Calculated properties

Within r²SCAN, Ba6RhS [R-3] is found to have a ρλ product along the least favorable axis of 81.9 ×10⁻¹⁶ Ω m² and a current spin polarization of -28 %.
CaBi₂Cu₂O₄Te₂ [I4/mmm] was studied in r2SCAN+rVV10, where its ρλ product along the least favorable axis equals 111 ×10⁻¹⁶ Ω m².
Within r2SCAN+rVV10, La₃HfSb₅ [P6₃/mcm] is found to have a ρλ product along the least favorable axis of 79.6 ×10⁻¹⁶ Ω m².
Mn₂RhPt₅ [Pbam] was studied in r²SCAN, where its ρλ product along the least favorable axis equals 9.50 ×10⁻¹⁶ Ω m² and its current spin polarization equals 15 %.
Within r²SCAN, ScRhBi2 [P4/nmm] is found to have a ρλ product along the least favorable axis of 27.7 ×10⁻¹⁶ Ω m².
Within r²SCAN, Pd₆Cu₅In [Cmmm] is found to have a ρλ product along the least favorable axis of 15.1 ×10⁻¹⁶ Ω m².
Within r²SCAN, CaY2S3 [P-3m1] is found to have a ρλ product along the least favorable axis of 77.3 ×10⁻¹⁶ Ω m².
Ca3PtCu3 [C2/m] was studied in r²SCAN, where its ρλ product along the least favorable axis equals 35.4 ×10⁻¹⁶ Ω m².
Ce₃N₂Te₂ [C2/m] was studied in r²SCAN, where its ρλ product along the least favorable axis equals 156 ×10⁻¹⁶ Ω m² and its current spin polarization equals 100 %.
Sc₃Mg₃Pd₂ [P6̄2m] was studied in r²SCAN, where its ρλ product along the least favorable axis equals 17.3 ×10⁻¹⁶ Ω m².
Within r²SCAN, La₄Al₃Sn [Pmm2] is found to have a ρλ product along the least favorable axis of 241 ×10⁻¹⁶ Ω m².
Within r²SCAN, Sc₅Al₂As [I4/mcm] is found to have a ρλ product along the least favorable axis of 33.9 ×10⁻¹⁶ Ω m².
Within r²SCAN, Sc4GaSnO [Cmcm] is found to have a ρλ product along the least favorable axis of 70.5 ×10⁻¹⁶ Ω m² and a current spin polarization of 42 %.
Pd4AuSb [C2/m] was studied in r²SCAN, where its ρλ product along the least favorable axis equals 15.0 ×10⁻¹⁶ Ω m².
Within r²SCAN, La5RhZn4 [P4/mmm] is found to have a ρλ product along the least favorable axis of 29.5 ×10⁻¹⁶ Ω m².
Within r²SCAN, ScRuSb2 [P4/nmm] is found to have a ρλ product along the least favorable axis of 31.7 ×10⁻¹⁶ Ω m².
Sr₂Au₄ZnGe₃ [P4̄m2] was studied in r²SCAN, where its ρλ product along the least favorable axis equals 22.6 ×10⁻¹⁶ Ω m².
Hf₂MoB₂ [Immm] was studied in r²SCAN, where its ρλ product along the least favorable axis equals 13.7 ×10⁻¹⁶ Ω m².
Within r²SCAN, RuPdPt₆ [P4/mmm] is found to have a ρλ product along the least favorable axis of 8.14 ×10⁻¹⁶ Ω m².
BaSr₂In₂Sb₄ [C2/m] was studied in r2SCAN+rVV10, where its ρλ product along the least favorable axis equals 513 ×10⁻¹⁶ Ω m².
Within r²SCAN, Sr3Cu2O6 [I4/mmm] is found to have a ρλ product along the least favorable axis of 183 ×10⁻¹⁶ Ω m².
Within r²SCAN, ScZrTi [Cmcm] is found to have a ρλ product along the least favorable axis of 74.3 ×10⁻¹⁶ Ω m².
ScZrRuCu [P4mm] was studied in r²SCAN, where its ρλ product along the least favorable axis equals 11.2 ×10⁻¹⁶ Ω m².
Within r²SCAN, HfTi₂C [R3̄m] is found to have a ρλ product along the least favorable axis of 15.9 ×10⁻¹⁶ Ω m².
Within r²SCAN, Gd2Ni7 [R-3m] is found to have a ρλ product along the least favorable axis of 22.7 ×10⁻¹⁶ Ω m² and a current spin polarization of -19 %.
Within r²SCAN, Np₂TcIr₃P₄ [P4̄m2] is found to have a ρλ product along the least favorable axis of 89.1 ×10⁻¹⁶ Ω m².
Within r²SCAN, La₂Ag₃InAl₄ [P4̄m2] is found to have a ρλ product along the least favorable axis of 29.0 ×10⁻¹⁶ Ω m².
Within r²SCAN, Sc₂Si [P6̄2m] is found to have a ρλ product along the least favorable axis of 71.4 ×10⁻¹⁶ Ω m² and a current spin polarization of 56 %.
Within r²SCAN, Sc₂S [P6₃/mmc] is found to have a ρλ product along the least favorable axis of 28.0 ×10⁻¹⁶ Ω m² and a current spin polarization of -13 %.
Ba5Cu [Cm] was studied in r²SCAN, where its ρλ product along the least favorable axis equals 220 ×10⁻¹⁶ Ω m² and its current spin polarization equals -12 %.
Within r²SCAN, Ag₆(BO₄)(SO₄) [I4₁/amd] is found to have a ρλ product along the least favorable axis of 108 ×10⁻¹⁶ Ω m².
Within r²SCAN, TaWAl₆ [P4/mmm] is found to have a ρλ product along the least favorable axis of 23.2 ×10⁻¹⁶ Ω m².